First-principles data

Crystal & Space group & System & Theory & Remark & Result \\
\hline
BaSrMgSi2O7 & P2_1 & N atom occupying an O lattice site, site 2a at 0.35 0.33 0.74 & r²SCAN with HSE06 band edges & - & no. of unpaired electrons for defect charge +1 2; no. of unpaired electrons for defect charge 0 1; no. of unpaired electrons for defect charge -1 0.00 \\
Ba2SrO3 & Immm & Ba-on-Sr antisite & r²SCAN with HSE06 band edges & - & no. of unpaired electrons for defect charge +1 1; no. of unpaired electrons for defect charge 0 0.00 \\
CdSiAsP & I2_12_12_1 & Ce atom occupying a Cd lattice site & r²SCAN with HSE06 band edges & - & no. of unpaired electrons for defect charge +1 1 \\
ceria (CeO2) & - & Mo in an interstitial position & r²SCAN with HSE06 band edges & further charges may be stable & no. of unpaired electrons for defect charge +6 0.00; no. of unpaired electrons for defect charge +4 2; no. of unpaired electrons for defect charge +3 1; no. of unpaired electrons for defect charge +2 0.00 \\
2H-MoS2 & - & Ga atom occupying a Mo lattice site & r²SCAN+rVV10 with HSE06 band edges & further charges may be stable & no. of unpaired electrons for defect charge 0 1 \\
KCu4AsS4 & P2_1 & N atom occupying a S lattice site, site 2a at 0.04 0.44 0.6 & r²SCAN with HSE06 band edges & - & no. of unpaired electrons for defect charge 0 1; no. of unpaired electrons for defect charge -1 0.00 \\
ZnPdF6 & R-3 & F vacancy & r²SCAN with HSE06 band edges & - & no. of unpaired electrons for defect charge +1 0.00; no. of unpaired electrons for defect charge 0 1 \\
ZnAlPSe & R3m & Mg atom occupying an Al lattice site & r²SCAN with HSE06 band edges & further charges may be stable & no. of unpaired electrons for defect charge 0 1; no. of unpaired electrons for defect charge -1 0.00 \\